Calculated properties

HF with O=C(O)C(F)Cl at 260 °C and 10000 Pa was studied in B3LYP-D3(BJ) saddle energies with OrbMol vibrations in Eyring rates (remark: the pressure is the additive's, beside 1,000 Pa of HF), where its relative contribution of the additive-assisted pathway to the total nitride etch rate equals 0.93, its log₁₀(nitride etch rate, nm/min) equals -1.68 and its log10 of the selectivity toward nitride equals 3.80.